* Zr2TiN (P6_3/mmc, no. 194): GGA-PBEsol unit cell volume 130.7 Å³, number of atoms in the cell 8